DFT results

With r2SCAN+rVV10, we obtain for AgGaSe$_2$ [P-4m2] a mean on site force constant (Ag) of 54 N/m, a mean on site force constant (Ga) of 145 N/m and a mean on site force constant (Se) of 132 N/m.
Calculations on MnPtSbO6 [C2/c] with r2SCAN+U yield a mean on site force constant (Mn) of 206 N/m, a mean on site force constant (Pt) of 725 N/m, a mean on site force constant (Sb) of 525 N/m and a mean on site force constant (O) of 238 N/m.
With DFT (r2SCAN), we obtain for Sr5(PO4)3Cl [P63/m] a mean on site force constant (Sr) of 114 N/m, a mean on site force constant (P) of 1014 N/m, a mean on site force constant (O) of 316 N/m and a mean on site force constant (Cl) of 63 N/m.
Calculations on Co2As2O7 [Cm] with r2SCAN+U yield a mean on site force constant (Co) of 146 N/m, a mean on site force constant (As) of 744 N/m and a mean on site force constant (O) of 273 N/m.
With DFT (r2SCAN), we obtain for CrSi2-type Ge$_2$Nb a mean on site force constant (Nb) of 199 N/m and a mean on site force constant (Ge) of 139 N/m.
Calculations on CoCu$_2$F$_6$ [Cc] with r2SCAN+U yield a mean on site force constant (Cu) of 239 N/m, a mean on site force constant (Co) of 196 N/m and a mean on site force constant (F) of 122 N/m.
With DFT (r2SCAN), we obtain for MgS$_4$Sc$_2$ [Fd-3m] a mean on site force constant (Mg) of 99 N/m, a mean on site force constant (Sc) of 138 N/m and a mean on site force constant (S) of 121 N/m.
With r2SCAN+rVV10, we obtain for C$_8$H$_4$CuN$_4$NiS$_4$ [P4$_2$/mmc] a mean on site force constant (Cu) of 178 N/m, a mean on site force constant (Ni) of 262 N/m, a mean on site force constant (C) of 726 N/m, a mean on site force constant (N) of 607 N/m, a mean on site force constant (H) of 234 N/m and a mean on site force constant (S) of 244 N/m.
Calculations on ClEuF [P4/nmm] with DFT (r2SCAN) yield a mean on site force constant (Eu) of 103 N/m, a mean on site force constant (Cl) of 55 N/m and a mean on site force constant (F) of 77 N/m.
With DFT (r2SCAN), we obtain for GeP$_4$SiZn$_2$ [I-4] a mean on site force constant (Zn) of 119 N/m, a mean on site force constant (Ge) of 219 N/m, a mean on site force constant (Si) of 244 N/m and a mean on site force constant (P) of 204 N/m.
With DFT (r2SCAN), we obtain for Mg$_7$O$_{24}$Si$_8$ [C2/m] a mean on site force constant (Mg) of 180 N/m, a mean on site force constant (Si) of 767 N/m and a mean on site force constant (O) of 344 N/m.
Calculations on Co3(BO3)2 [P21212] with r2SCAN+U yield a mean on site force constant (Co) of 169 N/m, a mean on site force constant (B) of 592 N/m and a mean on site force constant (O) of 316 N/m.
With DFT (r2SCAN), we obtain for nabimusaite (Ca$_{12}$FKO$_{26}$S$_2$Si$_4$) a mean on site force constant (K) of 23 N/m, a mean on site force constant (Ca) of 145 N/m, a mean on site force constant (Si) of 730 N/m, a mean on site force constant (S) of 1243 N/m, a mean on site force constant (O) of 283 N/m and a mean on site force constant (F) of 128 N/m.
With DFT (r2SCAN), we obtain for half-Heusler CoSnTa [F-43m] a mean on site force constant (Ta) of 230 N/m, a mean on site force constant (Co) of 222 N/m and a mean on site force constant (Sn) of 219 N/m.
With DFT (r2SCAN), we obtain for rock-salt NY a mean on site force constant (Y) of 206 N/m and a mean on site force constant (N) of 142 N/m.
Calculations on BiMg2IrO8 [Cmmm] with DFT (r2SCAN) yield a mean on site force constant (Bi) of 384 N/m, a mean on site force constant (Mg) of 147 N/m, a mean on site force constant (Ir) of 869 N/m and a mean on site force constant (O) of 223 N/m.
Calculations on F$_2$Pb [Fm-3m] with DFT (r2SCAN) yield a mean on site force constant (Pb) of 91 N/m and a mean on site force constant (F) of 45 N/m.
With DFT (r2SCAN), we obtain for GaHfPd [P-62c] a mean on site force constant (Hf) of 134 N/m, a mean on site force constant (Pd) of 141 N/m and a mean on site force constant (Ga) of 118 N/m.
Calculations on AlAuCr$_4$S$_8$ [F-43m] with DFT (r2SCAN) yield a mean on site force constant (Au) of 64 N/m, a mean on site force constant (Al) of 168 N/m, a mean on site force constant (Cr) of 190 N/m and a mean on site force constant (S) of 161 N/m.
With DFT (r2SCAN), we obtain for Ba$_3$Bi$_2$O$_9$Ru [P-1] a mean on site force constant (Ba) of 81 N/m, a mean on site force constant (Bi) of 255 N/m, a mean on site force constant (Ru) of 455 N/m and a mean on site force constant (O) of 117 N/m.
With DFT (r2SCAN), we obtain for L12 FePt$_3$ [Pm-3m] a mean on site force constant (Fe) of 101 N/m and a mean on site force constant (Pt) of 194 N/m.
Calculations on BiS$_2$ [C2/m] with r2SCAN+rVV10 yield a mean on site force constant (Bi) of 96 N/m and a mean on site force constant (S) of 113 N/m.
With DFT (r2SCAN), we obtain for YZn$_5$ [P6/mmm] a mean on site force constant (Y) of 89 N/m and a mean on site force constant (Zn) of 91 N/m.
Calculations on CaMn$_2$O$_6$Sn [R3] with r2SCAN+U yield a mean on site force constant (Ca) of 144 N/m, a mean on site force constant (Mn) of 283 N/m, a mean on site force constant (Sn) of 400 N/m and a mean on site force constant (O) of 187 N/m.